Computed values

Mg₂ZnHg₄Te₇ in R3m was studied in hybrid DFT (HSE06), where its unit cell volume (hexagonal axes, 42 atoms) equals 1427 Å³ and its volume per atom equals 33.97 Å³. AlIn3P4 in Pm-3m was studied in DFT (r2SCAN), where its unit cell volume (8 atoms) equals 157.9 Å³ and its volume per atom equals 19.74 Å³. Within DFT (r2SCAN), Mo2O in I41/amd is found to have a unit cell volume of 146.9 Å³ and a number of formula units Z of 4. Within DFT (r2SCAN), ScGe₃O₆H₃ in R3m is found to have a unit cell volume (hexagonal axes) of 550.3 Å³ and a number of formula units Z of 3. Within DFT (r2SCAN), Fe₄CoNi₇ in P1̄ is found to have a unit cell volume of 132.1 Å³, a number of atoms in the cell of 12 and a volume per atom of 11.01 Å³. Tl₃AsSe₃ in R3m was studied in DFT (PBEsol), where its unit cell volume (hexagonal axes, 21 atoms) equals 584.8 Å³ and its volume per atom equals 27.85 Å³. orthorhombic SrBi₂Nb₂O₉ was studied in hybrid DFT (HSE06), where its unit cell volume equals 782.3 Å³ and its number of atoms in the cell equals 56. Within r2SCAN-L, beta-Na₃SbS₄ is found to have a unit cell volume of 365.4 Å³, a number of atoms in the cell of 16 and a volume per atom of 22.84 Å³. MgHf₂Ni₉ in P4/mmm was studied in DFT (r2SCAN), where its unit cell volume (Z = 1) equals 147.6 Å³ and its volume per atom equals 12.30 Å³. Within optB88-vdW, NiAs-type MgSe is found to have a unit cell volume (4 atoms) of 85.11 Å³. Within DFT (r2SCAN), BaMoO₄ in P6̄ is found to have a unit cell volume of 122.2 Å³ and a number of formula units Z of 1. Within r2SCAN+rVV10, orthorhombic Sb₂S₃ is found to have a unit cell volume (Z = 4) of 494.2 Å³ and a volume per atom of 24.71 Å³. Within MACE-MPA-0 (machine-learned potential), Co2Mn3 in C2/m (remark: not the ground state) is found to have a unit cell volume of 108.5 Å³, a number of formula units Z of 2 and a volume per atom of 10.85 Å³. Within DFT (r2SCAN), Co2Si-type Ni₂Ge is found to have a unit cell volume (Z = 4) of 138.7 Å³ and a volume per atom of 11.56 Å³. Y₂AuZnSi₂ in P6̄m2 was studied in vdW-DF-C09, where its unit cell volume equals 117.9 Å³, its number of formula units Z equals 1 and its volume per atom equals 19.65 Å³. AuCd-type MoPt was studied in MACE-MPA-0 (machine-learned potential), where its unit cell volume (Z = 2) equals 60.82 Å³ and its volume per atom equals 15.20 Å³. Within PET-OMat-S (machine-learned potential), HfZr₂MoC₄ in C2/m is found to have a unit cell volume (16 atoms) of 193.8 Å³. Al3GaAs4 in R3m was studied in DFT (PBEsol), where its unit cell volume (hexagonal axes) equals 559.4 Å³, its number of formula units Z equals 3 and its volume per atom equals 23.31 Å³. SrCaPb2Se4 in Imma was studied in hybrid DFT (HSE06), where its unit cell volume equals 933.6 Å³ and its number of atoms in the cell equals 32. Na3V(SO4)3 in P-1 was studied in r2SCAN+U, where its unit cell volume (Z = 2) equals 469.7 Å³ and its volume per atom equals 12.36 Å³. KAg₂CuCl₆ in P1 was studied in r2SCAN+rVV10, where its unit cell volume (Z = 1) equals 241.2 Å³. Rb2KInF6 in I4/m was studied in DFT (r2SCAN), where its unit cell volume equals 373.4 Å³ and its number of atoms in the cell equals 20. Within DFT (r2SCAN), Tl₂Ag₅O₆ in P3̄1m is found to have a unit cell volume of 194.7 Å³, a number of atoms in the cell of 13 and a volume per atom of 14.98 Å³. SnHfO₃ in R3m was studied in BLYP, where its unit cell volume (hexagonal axes, 15 atoms) equals 228.6 Å³.